crystal  symmetry  method  refractive index  birefringence δ  experiment
normal spinel cobalt gallate  -  HSE06, on the structure from r2SCAN+U, of the electrons alone, at long wavelengths  1.949  0.000  refractive index 1.999 (spinel, single crystal, at 600 nm, ellipsometry)
Fe4B6O13  I-42m  HSE06, on the structure from r2SCAN+U, of the electrons alone, at long wavelengths  1.792  0.003  -